Calculated properties

Compound & Space group & Functional & Remark & Result \\
\hline
MoO3 & Pc, no. 7 & r²SCAN and r²SCAN+rVV10 & signs depend on the cell's orientation & electrons' part of the Pockels coefficient (r42) 2.24 pm/V; electrons' part of the Pockels coefficient (r62) -2.93 pm/V; electrons' part of the Pockels coefficient (r33) 2.46 pm/V; electrons' part of the Pockels coefficient (r53) -3.03 pm/V; electrons' part of the Pockels coefficient (r23) 2.37 pm/V; electrons' part of the Pockels coefficient (r13) 1.75 pm/V \\
defect chalcopyrite ZnGa2S4 & I-4 & r²SCAN & signs depend on the cell's orientation & electrons' part of the Pockels coefficient (r41) -2.09 pm/V; electrons' part of the Pockels coefficient (r63) -2.13 pm/V; electrons' part of the Pockels coefficient (r51) 0.07 pm/V; electrons' part of the Pockels coefficient (r13) 0.08 pm/V \\
BH10Li4N3 & I213, no. 199 & r²SCAN & signs depend on the cell's orientation & electrons' part of the Pockels coefficient (r41) -0.02 pm/V \\
La5O12Y3 & I212121, no. 24 & r²SCAN & signs depend on the cell's orientation & electrons' part of the Pockels coefficient (r41) 0.13 pm/V; electrons' part of the Pockels coefficient (r52) 0.13 pm/V; electrons' part of the Pockels coefficient (r63) 0.13 pm/V \\